## tetragonal Rb2TeBr6 in I4/m, holes
r2SCAN+SOC results
thermopower at room temperature for a doping level of 1e+18 cm⁻³: 682 μV/K
thermopower at room temperature for a doping level of 1e+19 cm⁻³: 484 μV/K
thermopower at room temperature for a doping level of 1e+20 cm⁻³: 287 μV/K
thermopower at room temperature for a doping level of 1e+21 cm⁻³: 96 μV/K

## BaTaVO6 in P3, hole transport
r2SCAN+SOC results
thermopower at room temperature for a doping level of 1e+18 cm⁻³: 615 μV/K
thermopower at room temperature for a doping level of 1e+19 cm⁻³: 418 μV/K
thermopower at room temperature for a doping level of 1e+20 cm⁻³: 236 μV/K
thermopower at room temperature for a doping level of 1e+21 cm⁻³: 133 μV/K

## Y4C7 in P21/c, conduction electrons
r2SCAN+SOC results
remark: The undoped crystal's own electrons and holes change the coefficient by 10 μV/K or more up to 10¹⁹ per cm³ at 900 K, and the second set's often at heavier doping and lower temperature too. Those values hang on the gap, and on giving electrons and holes the same relaxation time. r2SCAN usually makes a gap too narrow. HSE06 gives these bands a gap of 1.19 eV
thermopower at room temperature for a doping level of 1e+18 cm⁻³: -582 μV/K
thermopower at room temperature for a doping level of 1e+19 cm⁻³: -385 μV/K
thermopower at room temperature for a doping level of 1e+20 cm⁻³: -203 μV/K
thermopower at room temperature for a doping level of 1e+21 cm⁻³: -62 μV/K

## D024 TiPt3, hole transport
r2SCAN+SOC results
remark: The undoped crystal's own electrons and holes change the coefficient by 10 μV/K or more up to 10²¹ per cm³ at 300 K, up to 10²¹ at 600 K and up to 10²¹ at 900 K, and the second set's often at heavier doping and lower temperature too. Those values, of which some even have their sign reversed, hang on the overlap, and on giving electrons and holes the same relaxation time. HSE06 gives these bands no gap
thermopower at room temperature for a doping level of 1e+18 cm⁻³: -8 μV/K
thermopower at room temperature for a doping level of 1e+19 cm⁻³: -7 μV/K
thermopower at room temperature for a doping level of 1e+20 cm⁻³: -1 μV/K
thermopower at room temperature for a doping level of 1e+21 cm⁻³: 64 μV/K

## Ca2AgTaO6 in P21/m, hole transport
r2SCAN+SOC results
remark: The undoped crystal's own electrons and holes change the coefficient by 10 μV/K or more up to 10¹⁸ per cm³ at 600 K and up to 10¹⁹ at 900 K, and the second set's often at heavier doping and lower temperature too. Those values, of which some even have their sign reversed, hang on the gap, and on giving electrons and holes the same relaxation time. r2SCAN usually makes a gap too narrow. HSE06 gives these bands a gap of 1.67 eV
thermopower at room temperature for a doping level of 1e+18 cm⁻³: 700 μV/K
thermopower at room temperature for a doping level of 1e+19 cm⁻³: 503 μV/K
thermopower at room temperature for a doping level of 1e+20 cm⁻³: 310 μV/K
thermopower at room temperature for a doping level of 1e+21 cm⁻³: 139 μV/K

## InO in I4/mmm, hole transport
r2SCAN+SOC results
thermopower at room temperature for a doping level of 1e+18 cm⁻³: 523 μV/K
thermopower at room temperature for a doping level of 1e+19 cm⁻³: 326 μV/K
thermopower at room temperature for a doping level of 1e+20 cm⁻³: 144 μV/K
thermopower at room temperature for a doping level of 1e+21 cm⁻³: 33 μV/K

## PrBi2O4Cl in P4/mmm, holes
HSE06 hybrid DFT results
thermopower at room temperature for a doping level of 1e+18 cm⁻³: 577 μV/K
thermopower at room temperature for a doping level of 1e+19 cm⁻³: 379 μV/K
thermopower at room temperature for a doping level of 1e+20 cm⁻³: 192 μV/K
thermopower at room temperature for a doping level of 1e+21 cm⁻³: 61 μV/K

## KSrNb2O6F in Immm, electrons
r2SCAN+SOC results
thermopower at room temperature for a doping level of 1e+18 cm⁻³: -530 μV/K
thermopower at room temperature for a doping level of 1e+19 cm⁻³: -333 μV/K
thermopower at room temperature for a doping level of 1e+20 cm⁻³: -144 μV/K
thermopower at room temperature for a doping level of 1e+21 cm⁻³: -21 μV/K